Compound, Space group, Method, Cell volume (8 atoms) [Å³]
ordered Ga₀.₇₅Al₀.₂₅N, Pm, r2SCAN, 89.28